Task: estimate the r²SCAN's bands fitted to HSE06's (with spin-orbit coupling) result for BiRh3S6 (P-31c, no. 163) (temperature: 900, bands: hse06, carriers: holes, doping: 19).
Answer: HSE06+SOC band gap of the bands used 0.71 eV

Q: What does r²SCAN's bands fitted to HSE06's (with spin-orbit coupling) give for stannite Ag2ZnGeS4 (temperature: 900, bands: hse06, carriers: holes, doping: 19)?
A: The HSE06+SOC band gap of the bands used is 1.71 eV.